Computed values

Q: What does r2SCAN+rVV10 give for Ba2Au3GaSb4 in P-4m2?
A: The real part ε<sub>1</sub> of the complex permittivity for 633 nm light is 2.5 and the dielectric loss factor ε″ at 633 nm wavelength is 15.

Q: What does r2SCAN+rVV10 with HSE06 band edges give for P-3m1 Nd2O2S(01-11) on P-4m2 AlGaAs2(100) [zincblende (110)] (remark: 4f levels left out)?
A: The valence band step from AlGaAs<sub>2</sub> to Nd<sub>2</sub>O<sub>2</sub>S is -1.30 eV and the conduction band step from AlGaAs<sub>2</sub> to Nd<sub>2</sub>O<sub>2</sub>S is 0.846 eV.

Task: estimate the r2SCAN result for tetragonal Ba<sub>2</sub>TaSnO<sub>6</sub> in P4/mmm (-1.5% uniaxial strain along [110]).
Answer: ⟨ε<sub>⊥</sub>⟩ 0.438 %

Q: What does r2SCAN give for tetragonal CuCd<sub>2</sub>GaTe<sub>4</sub> in I-4?
A: The net magnetic moment μ is 0.00 μB per atom.

Task: estimate the r2SCAN result for a (0001) slab of rhombohedral Al<sub>3</sub>B<sub>5</sub> in R-3m.
Answer: surface energy γ 0.95 J/m²

Q: What does r2SCAN+rVV10 give for monoclinic Y<sub>4</sub>RhTe<sub>2</sub>Se in P2/m?
A: The mean Y Bader volume is 16.4 Å^3, the mean Rh Bader volume is 34.4 Å^3, the mean Te Bader volume is 40.3 Å^3 and the mean Se Bader volume is 32.2 Å^3.

Q: What does rev-vdW-DF2 give for a two-dimensional crystal of rhombohedral RaGa<sub>2</sub>Br<sub>6</sub> in R3 (1 layer)?
A: The surface IP is 6.87 eV.

Q: What does r2SCAN+rVV10 give for C18H12 in C2/c?
A: The mean C Bader volume is 10.8 Å^3 and the mean H Bader volume is 6.4 Å^3.

Task: estimate the r2SCAN result for orthorhombic Ca<sub>2</sub>Ag<sub>3</sub>Au<sub>3</sub>Ga<sub>4</sub> in Imm2.
Answer: crystallographic density D<sub>x</sub> 9.044 g/cm3, nearest-neighbor distance averaged over all atoms 2.747 Å, unit-cell edge length a 5.330 Å, cell length b 8.921 Å, c-axis length 9.836 Å and average distance from Ag to its 8 nearest neighbors 2.815 Å

Q: What does PBEsol give for triclinic In<sub>2</sub>Ga<sub>2</sub>B<sub>4</sub>AsP<sub>7</sub> in P1?
A: The formation enthalpy is -0.12 eV/atom.

Q: What does HSE06 give for monoclinic Au<sub>2</sub>AgZn in Pm?
A: The density of states N(E) averaged over approximately E<sub>F</sub> ± 0.2 eV is 0.240 states/eV per atom.

Q: What does r2SCAN give for tetragonal NaLiO in P4/nmm?
A: The mean net atomic charge of Na from Bader analysis is 0.83 e, the mean net atomic charge of Li from Bader analysis is 0.86 e and the mean net atomic charge of O from Bader analysis is -1.69 e.

Task: estimate the r2SCAN result for a (0001) slab of rhombohedral Sc<sub>3</sub>Rh<sub>4</sub>Cu in R-3m (top layer a half layer of Cu, then Rh).
Answer: mean tensile surface stress (τ<sub>11</sub> + τ<sub>22</sub>)/2 0.5 N/m

Q: What does r2SCAN give for tetragonal BaZn<sub>2</sub>Si<sub>2</sub> in I4/mmm?
A: The R(450 nm) is 53 %, the R(550 nm) is 51 %, the R(633 nm) is 50 % and the R(650 nm) is 50 %.

Q: What does r2SCAN give for tetragonal Ta<sub>4</sub>FePt in P4/mcc?
A: The volume is 16.6 Å³/atom.

Q: What does r2SCAN+rVV10 with HSE06 band edges give for Cl on O's site in C2H10As2N2O4 in C2/c (site 8f at 0.2 0.1 0.2)?
A: The zero-phonon line for electron capture in charge state 0 is 2.64 eV, the Franck–Condon shift for electron capture at charge 0 is 2.12 eV, the mean phonon energy of the q → q − 1 electron-capture transition with q = 0 is 41 meV and the classical activation energy for non-radiative electron capture by a centre of charge 0 is 0.03 eV.